According to r2SCAN, ZnCu4S4 in I-42m has an average volume per atom of 16.8 A^3/atom.
At the r2SCAN level, HgCdSeS in R3m shows a bulk modulus B0 of 55 GPa.
According to r2SCAN, Ga3Tb in Pm-3m has an unscreened plasma energy of the conduction electrons of 7.10 eV, a lowest plasmon energy of 14.32 eV, a Q_LSP (−ε′/ε″) at 633 nm of 0.36, a solar absorptance of an opaque sample of 29 %, a daylight transmittance of a 10 nm film of 12 % and an absorptive part ε2 of the interband dielectric function averaged from 800 to 2500 nm of 29.
According to r2SCAN+rVV10, MnZnTe2 in R3m has an average Bader volume of Zn of 17.1 Å^3, an average Bader volume of Mn of 16.9 Å^3 and an average Bader volume of Te of 42.0 Å^3.
At the HSE06 level, Ta2HfGaN2 in P6_3/mmc shows a computed energy gap of 0.00 eV.
At the r2SCAN + spin-orbit coupling level, RbTlS in Pnma shows a spin splitting ΔEVB of 0.00 meV, a valence-band spin-splitting strength αv of 0.00 eV Å, an energy separation of the spin-split conduction bands of 0.00 meV and a spin-splitting parameter α of the conduction band of 0.00 eV Å.
According to PET-MAD-S 1.6 (machine-learned potential), Mg5SSeTe3 in R3m has a c44 of 13.01 GPa, a ν_VRH of 0.332, a longitudinal sound speed in the polycrystalline material of 4.220 km/s, a polycrystalline shear wave velocity of 2.119 km/s and a Debye temperature from elastic constants of 228.3 K.
At the rVV10 level, gamma-H4NBr in P4/nmm shows a lowest optical phonon frequency at Γ (imaginary shown as negative) of 74.26 cm⁻¹.
According to r2SCAN+U, K2PbNi(NO2)6 (potassium lead hexanitronickelate(II)) in Fm-3 has an energy above the convex hull of 112 meV per atom, a ρ_calc of 3.49 g/cc and a spin-orbit-corrected formation energy per atom of -0.768 eV/atom.
According to revM06, GdRhH6 in R-3m has a largest local magnetic moment (spin contribution) of 6.944 μ_B.
According to the Boltzmann equation for a metal (r2SCAN, scaled by Ziman's formula, with PBEsol's spin-orbit correction), Mo2WTa in Fm-3m (spin-orbit: if heavy) has a ρph(77 K) from Ziman's formula (r2SCAN, with any SOC correction) of 0.62 μΩ cm.
According to HSE12, a nanosheet of BiAs3S6 in P2_1/m (2-layer-thick film) has a computed minimum direct band gap of 1.705 eV.